Computed values

When orthorhombic BaMgAu2 in No. 62 is calculated with r²SCAN, the energy above the ground-state hull is 0.0 meV atom⁻¹, the E_coh is 3.38 eV/atom, the N(EF) is 0.50 per eV per atom, the γ_bare is 4.72 mJ/(mol K²), the density ρ is 8.68 g/cm³ and the heat of formation with spin-orbit effects included is -0.728 eV/atom.
We ran PBEsol+DMFT on trigonal Pt3Co3Ni4 in No. 156 and found that its electronic specific heat coefficient Cel/T is 123.9 mJ/(mol K²).
When monoclinic RhBiAs in No. 14 is calculated with r²SCAN, the energy above the ground-state hull is 0.0 meV atom⁻¹, the E_coh is 3.94 eV/atom, the N(EF) is 0.06 per eV per atom, the γ_bare is 0.42 mJ/(mol K²), the density ρ is 10.2 g/cm³ and the heat of formation with spin-orbit effects included is -0.379 eV/atom.
When tetragonal Mn2Fe3Pd2 in No. 107 (lattice fixed to that of Mn2Fe3Ni2) is calculated with PBEsol+DMFT, the electronic specific heat coefficient Cel/T is 49.728 mJ/(mol K²).
We ran PBEsol+DMFT on monoclinic Zr2Ti2N3 in No. 12 and found that its electronic specific heat coefficient Cel/T is 9.429 mJ/(mol K²).
When monoclinic Sc2Ni3Ge2 in No. 8 is calculated with PBEsol+DMFT, the electronic specific heat coefficient Cel/T is 16.996 mJ/(mol K²).
We ran PBEsol+DMFT on cubic MnIr3 in No. 221 and found that its electronic specific heat coefficient Cel/T is 24.480 mJ/(mol K²).
When monoclinic Pd4AuSn in No. 12 is calculated with PBEsol+DMFT, the electronic specific heat coefficient Cel/T is 4.896 mJ/(mol K²).